ScPt2In [P4/mmm]; optB88-vdW; cell volume 72.52 Å³; number of formula units Z 1
MgZn3O4 [I4/mmm]; r²SCAN; unit cell volume (16 atoms) 153.9 Å³
PtRu3 [R-3m]; SevenNet-l3i5 (machine-learned potential); volume of the unit cell (hexagonal axes) 172.8 Å³; number of formula units Z 3
CdAlSbTe [R3m]; PBEsol; volume of the conventional unit cell (hexagonal axes) 376.9 Å³; number of formula units Z 3
CrOF [P2_1/m]; r²SCAN+U+rVV10; unit cell volume 68.10 Å³; number of atoms in the cell 6
K2W4O13 [P-3]; r²SCAN; unit cell volume (Z = 3) 825.9 Å³; volume per atom 14.49 Å³
Sr2AgTlO4 [P4/mmm]; AM05; cell volume V (Z = 1) 153.4 Å³
SrAuIn [Pnma]; r²SCAN; volume of the conventional unit cell (Z = 4) 315.4 Å³; volume per atom 26.28 Å³